DFT results

Compound, Space group, Method, Result, measured
CsLiSO3·2H2O, Cm, DFT-r2SCAN, energy above hull 45 meV/atom; cohesive energy 3.87 eV/atom; density 2.79 g/cm³, -
Cl6CuFe2, "Cc, no. 9", r2SCAN+U+rVV10, energy above hull 100 meV/atom; density 3.00 g/cm³, -
C5H6OS2, "Pna2_1, no. 33", r2SCAN+rVV10, energy above hull 172 meV/atom; cohesive energy 4.55 eV/atom; density 1.62 g/cm³, -
CuLaSTe, "R-3m, no. 166", r2SCAN+rVV10, energy above hull 112 meV/atom; cohesive energy 4.89 eV/atom; density 5.87 g/cm³; formation energy with spin-orbit coupling -1.399 eV/atom, -
Cs3(BF4)F2, Cmc21, DFT-r2SCAN, energy above hull 55 meV/atom; cohesive energy 4.39 eV/atom; density 3.52 g/cm³, -
KS2Sb, "C2/c, no. 15", r2SCAN+rVV10, energy above hull 0.0 meV/atom; cohesive energy 3.34 eV/atom; density 3.26 g/cm³; formation energy with spin-orbit coupling -0.864 eV/atom, density 3.19 g/cm³ (direct density measurement)
KPdCl2F, P4/mmm, DFT-r2SCAN, energy above hull 37 meV/atom; cohesive energy 3.25 eV/atom; density 3.74 g/cm³, -
BaCa(CO3)2, P21/m, DFT-r2SCAN, energy above hull 0.0 meV/atom; cohesive energy 6.08 eV/atom; density 3.70 g/cm³, density 3.7 g/cm³ (barytocalcite)